Simulation summary

crystal & space group & case & functional & remark & result & measured \\
\hline
GaAs (100) with a PrSF (001) overlayer & - & - & r2SCAN+rVV10 with HSE06 band edges & 4f levels left out & valence band offset of PrSF with respect to GaAs -2.25 eV; conduction band offset of PrSF with respect to GaAs -1.47 eV & - \\
Cd$_{8}$Te$_{7}$Se & F-43m & Se-on-Cd antisite defect (Se$_\text{Cd}$), site 16e at 0.13 0.13 0.13 & DD-RSH-CAM & further charges may be stable & double donor level (2+/+) above E$_{v}$ 0.28 eV; double donor level (2+/+) below E$_{c}$ 1.50 eV; donor level (+/0) above E$_{v}$ 0.47 eV; donor level (+/0) below E$_{c}$ 1.32 eV & - \\
CuAu-ordered GaAlN$_{2}$ & - & at 600 K & DFT (r2SCAN) & - & a-axis lattice thermal conductivity of a single 100 nm grain 34 W/(m·K); κ$_{L}$ along b in a single 100 nm grain 34 W/(m·K); lattice contribution to the thermal conductivity along c within one grain of size 100 nm 19 W/(m·K) & - \\
CuInGeSe4 & I-4 & In vacancy, in the growth that favours it most & r2SCAN+rVV10 with HSE06 band edges & further charges may be stable & formation energy at the VBM for charge state 0 2.88 eV; formation energy at the VBM for charge state -1 2.95 eV; formation energy at the VBM for charge state -2 3.67 eV; formation energy at the VBM for charge state -3 4.69 eV & - \\
C$_{12}$H$_{20}$S$_{6}$ & I4$_{1}$/a & - & r2SCAN+rVV10 & - & m$_{h}$* (ab plane) 5.4 m₀; hole mass parallel to the c-axis 2.9 m₀ & - \\
HfTi$_{2}$Ni$_{2}$Pd$_{2}$As$_{4}$ & Pm & mobile electrons & HSE06 + SOC & - & thermopower S with 1e+18 carriers/cm³ at 600 K -10 μV/K; thermopower S with 1e+19 carriers/cm³ at 600 K -11 μV/K; thermopower S with 1e+20 carriers/cm³ at 600 K -23 μV/K; thermopower S with 1e+21 carriers/cm³ at 600 K -56 μV/K & - \\
tetragonal samarium cobalt boride (SmCo4B4) & P4_2/n, #86 & - & DFT (r2SCAN) & metallic, and in good metals electrons carry most of the heat & K/G 1.73; longitudinal speed of sound 6.86 km/s; transverse acoustic velocity 3.92 km/s; Debye sound velocity v$_{D}$ 4.36 km/s; Debye temperature θ$_{D}$ 598 K; minimum phonon thermal conductivity 1.7 W/(m·K) & - \\
hcp Ni & P63/mmc & - & DFT (r2SCAN) & - & μ$_{0M}$ 0.80 T; spin polarisation at the Fermi level -81 % & Ni (Fm-3m): saturation magnetisation = 0.609 T (300 K) \\
perovskite samarium orthochromite & - & - & MS2 & 4f levels left out & computed bandgap 2.67 eV & - \\
Al$_{5}$N$_{2}$As$_{2}$Sb & Cm & - & hybrid DFT (HSE06) & - & computed bandgap 0.00 eV & - \\
CrSi/3C-SiC (110) metal-semiconductor junction & - & - & r2SCAN with HSE06 band edges & this method failed its lab check & electron Schottky barrier 0.69 eV; hole Schottky barrier 1.53 eV & - \\
Te2SeO7 & Pmn21 & - & HSE06+D3 & - & magnetic moment per atom 0.00 μB per atom & - \\
TlV$_{2}$S$_{4}$ & Imm2 & - & r2SCAN shifted to the HSE06 gap & - & static refractive index n(0) 3.55; high-frequency dielectric constant 12.6; RI at 589 nm 3.33; birefringence Δn at long wavelengths 0.615; optical anisotropy Δn (589 nm) 0.703; lowest photon energy with direct absorption coefficient α$_{dir}$ ≥ 1 μm⁻¹ 1.13 eV & - \\
Rb3AgZn2F9 & P-3m1 & - & DFT (r2SCAN) & - & site-averaged Ag spin moment (incl. induced contributions) 1 Bohr magnetons & - \\
NaMgSb & P4/nmm & - & HSE06@PBE & - & computed minimum direct energy gap 1.752 eV & - \\
WMoTe$_{4}$ & Cmm2 & mobile holes (h⁺) & HSE06 + SOC & - & thermopower S with 1e+18 carriers/cm³ at 900 K 554 μV/K; thermopower S with 1e+19 carriers/cm³ at 900 K 447 μV/K; thermopower S with 1e+20 carriers/cm³ at 900 K 255 μV/K; thermopower S with 1e+21 carriers/cm³ at 900 K 105 μV/K & - \\
tetragonal germanium oxide & - & mobile electrons & PBEsol on HSE06 bands & - & conductivity effective mass along a at 300 K 0.31 m₀; c-axis conductivity mass at 300 K 0.24 m₀ & - \\
Ta$_{2}$PdS$_{6}$ & C2/m & mobile holes (h⁺) & HSE06 + SOC & - & thermopower S with 1e+18 carriers/cm³ at 300 K 443 μV/K; thermopower S with 1e+19 carriers/cm³ at 300 K 260 μV/K; thermopower S with 1e+20 carriers/cm³ at 300 K 104 μV/K; thermopower S with 1e+21 carriers/cm³ at 300 K 12 μV/K & - \\
β-distrontium silicate & P2$_{1}$/c & - & r2SCAN shifted to the HSE06 gap & - & static refractive index n(0) 1.73; high-frequency dielectric constant 2.98; RI at 589 nm 1.74; birefringence Δn at long wavelengths 0.022; optical anisotropy Δn (589 nm) 0.023; Abbe number 61 & refractive index = 1.732 (monoclinic, at 589 nm, middle principal value) \\
C19H12ClN3O & P-1 & - & hybrid DFT (HSE06) & - & computed smallest direct gap 3.06 eV; computed E$_{gap}$ with SO coupling 2.78 eV & - \\
YRhIn & P-62m & - & DFT (r2SCAN) & - & CIE 1976 lightness 75; a* -1; color parameter b* -5; CIELAB chroma C* 6 & - \\
Ga2Ti7O6 & C2/m & at 300 K & DFT (r2SCAN) & - & upper cut-off frequency enclosing 50% of the integrated spectral thermal conductivity κ(ω) for 100 nm grains 118 cm^-1; upper cut-off frequency enclosing 90% of the integrated spectral thermal conductivity κ(ω) for 100 nm grains 240 cm^-1 & - \\
indium gallium zinc oxide (InGaZnO$_{4}$) & P2/m & Zn–vacancy complex (Zn$_\text{Ga}$–Va$_\text{Ga}$), an ordered alloy & hybrid DFT (HSE06) & the host may rearrange around Zn_Ga–v_Ga(+2); Zn_Ga–v_Ga(+2) has rearranged away from the named sites; the host may rearrange around v_Ga(0); v_Ga can rearrange into a lower defect & binding energy (energy released on pairing) for Zn$_\text{Ga}^{+}$ + Va$_\text{Ga}^{0}$ + h⁺ → (Zn$_\text{Ga}$-Va$_\text{Ga}$)$^{2+}$ 1.82 eV & - \\
Hf$_{2}$CrPd & P4/mmm & - & r2SCAN + SOC & - & orbital contribution to the Cr magnetic moment with spins oriented along the c axis -0.057 Bohr magnetons; orbital contribution to the Pd magnetic moment with spins oriented along the c axis 0.004 Bohr magnetons; orbital moment of Cr for a-axis magnetisation -0.053 Bohr magnetons; orbital moment of Pd for a-axis magnetisation -0.001 Bohr magnetons & - \\